Calculated properties

## GeSi₄C₅ in I-4m2
DFT (PBEsol) results
unit cell volume: 212.7 Å³
number of formula units Z: 2
volume per atom: 10.63 Å³

## Hf₂Zr₄S₃ in P-1
HSE06 hybrid DFT results
unit cell volume (Z = 1): 177.9 Å³